DFT results

compound & method & remark & result & expt. \\
\hline
Er$_3$Si$_5$ contact to silicon(111), with Ga segregation & r²SCAN with HSE06 band edges & this method failed its lab check; 4f levels left out & E$_c$ − E$_F$ at the interface 0.68 eV; E$_F$ − E$_v$ at the interface 0.44 eV & - \\
Ca on c-BN(001) & r²SCAN with HSE06 band edges & this method failed its lab check & E$_c$ − E$_F$ at the interface 3.79 eV; E$_F$ − E$_v$ at the interface 2.00 eV & - \\
1L-WS$_2$ contacted by molybdenum disilicide (110) & r²SCAN+rVV10 with HSE06 band edges & this method failed a lab check: a barrier's change between two contacts, against spectra & E$_c$ − E$_F$ at the interface 0.434 eV; E$_F$ − E$_v$ at the interface 1.632 eV & - \\
α-Pt$_2$Si(112)/cubic calcium oxide (100), coincidence cell 2 & r²SCAN+rVV10 with HSE06 band edges & this method failed a lab check: a barrier's change between two metals on one substrate & E$_c$ − E$_F$ at the interface 2.18 eV; E$_F$ − E$_v$ at the interface 3.13 eV & - \\
GdSi on Si(110), with segregated Zn & r²SCAN with HSE06 band edges & this method failed its lab check; 4f levels left out & E$_c$ − E$_F$ at the interface 0.37 eV; E$_F$ − E$_v$ at the interface 0.75 eV & - \\
HfN on Ge(111) & r²SCAN with HSE06 band edges & this method failed a lab check: a barrier's change between two nitrides or other such compounds on Si or Ge & E$_c$ − E$_F$ at the interface 0.332 eV; E$_F$ − E$_v$ at the interface 0.320 eV & - \\
tungsten carbide contact to aluminum nitride (000$\bar{1}$) & r²SCAN with HSE06 band edges & this method failed its lab check & E$_c$ − E$_F$ at the interface 2.76 eV; E$_F$ − E$_v$ at the interface 2.85 eV & - \\
Be on Ge(111) & r²SCAN with HSE06 band edges & - & E$_c$ − E$_F$ at the interface 0.71 eV; E$_F$ − E$_v$ at the interface -0.05 eV & - \\
Pt$_3$Sn(111)/lithium carbonate (001) (zabuyelite type) & r²SCAN+rVV10 with HSE06 band edges & - & E$_c$ − E$_F$ at the interface 4.42 eV & - \\
P6/mmm LaZn5(10-10) on C2/m Al2O3(100) & r²SCAN+rVV10 with HSE06 band edges & this method failed a lab check: a barrier's change between two metals on one substrate & E$_c$ − E$_F$ at the interface 1.60 eV; E$_F$ − E$_v$ at the interface 5.03 eV & - \\
WSi2 on Si(001), with segregated Ir & r²SCAN with HSE06 band edges & this method failed its lab check & E$_c$ − E$_F$ at the interface 0.55 eV; E$_F$ − E$_v$ at the interface 0.57 eV & - \\
iridium(111)/germanium dioxide (110) (rutile structure) & r²SCAN+rVV10 with HSE06 band edges & - & E$_c$ − E$_F$ at the interface 1.54 eV & - \\
yttrium arsenide contact to AlGaN$_2$(0001) & r²SCAN with HSE06 band edges & this method failed its lab check & E$_c$ − E$_F$ at the interface 1.21 eV; E$_F$ − E$_v$ at the interface 2.98 eV & - \\
titanium carbide contact to germanium(001) & r²SCAN with HSE06 band edges & this method failed its lab check & E$_c$ − E$_F$ at the interface 0.39 eV; E$_F$ − E$_v$ at the interface 0.26 eV & - \\
gadolinium monosilicide contact to cadmium telluride (001) & r²SCAN with HSE06 band edges & this method failed a lab check: a barrier's change between two contacts on one III–V crystal; this method failed a lab check: a barrier's change between two nitrides or other such compounds on Si or Ge; 4f levels left out & E$_c$ − E$_F$ at the interface 0.37 eV; E$_F$ − E$_v$ at the interface 0.87 eV & - \\
cubic lutetium monosulfide (100)/orthorhombic AlGaN$_2$(100) [wurtzite (11-20)] & r²SCAN+rVV10 with HSE06 band edges & this method failed a lab check: a barrier's change between two metals on one substrate & E$_c$ − E$_F$ at the interface 0.53 eV; E$_F$ − E$_v$ at the interface 3.86 eV & - \\
Pd$_2$B contact to aluminum nitride (10$\bar{1}$0) & r²SCAN with HSE06 band edges & this method failed its lab check & E$_c$ − E$_F$ at the interface 2.26 eV; E$_F$ − E$_v$ at the interface 3.35 eV & - \\
nickel(111)/alumina(0001) (corundum structure) & r²SCAN+rVV10 with HSE06 band edges & - & E$_c$ − E$_F$ at the interface 4.96 eV & Ni on Al2O3 (amorphous): Schottky barrier for electrons 2.9 eV (film, ALD oxide, Ni/Al2O3/Ni diodes, Fowler-Nordheim tunnelling) \\
vanadium disilicide contact to silicon(110) & r²SCAN with HSE06 band edges & this method failed its lab check & E$_c$ − E$_F$ at the interface 0.67 eV; E$_F$ − E$_v$ at the interface 0.44 eV & VSi2 on Si: Schottky barrier for electrons 0.63 eV ((100) face, n-type Si, polycrystalline silicide) \\
bismuth contact to germanium(001) & r²SCAN with HSE06 band edges & - & E$_c$ − E$_F$ at the interface 0.475 eV; E$_F$ − E$_v$ at the interface 0.177 eV & - \\
gallium nitride covered by a-La$_{0.7}$Al$_{0.3}$O$_{1.5}$ & r²SCAN with hybrid band edges & a learned potential made the glass; this method failed a lab check: barrier for electrons & electron barrier height 1.71 eV & - \\
vanadium(110)/strontium fluoride (111) (fluorite type) & r²SCAN+rVV10 with HSE06 band edges & - & E$_c$ − E$_F$ at the interface 2.30 eV & - \\
HfN on O-terminated diamond(001) & r²SCAN with HSE06 band edges & this method failed its lab check & E$_c$ − E$_F$ at the interface 3.80 eV; E$_F$ − E$_v$ at the interface 1.50 eV & - \\
tetragonal molybdenum disilicide (001)/cubic barium sulfide (100) & r²SCAN+rVV10 with HSE06 band edges & this method failed a lab check: a barrier's change between two metals on one substrate & E$_c$ − E$_F$ at the interface 0.756 eV; E$_F$ − E$_v$ at the interface 2.31 eV & - \\